Calculated properties

[optB86b-vdW] Laves phase CsBi2 in Fd-3m: volume of the unit cell = 907.7 Å³, number of formula units Z = 8
[GGA-PBEsol] GaInO3 in R-3: volume of the unit cell (hexagonal axes, 30 atoms) = 333.7 Å³, volume per atom = 11.12 Å³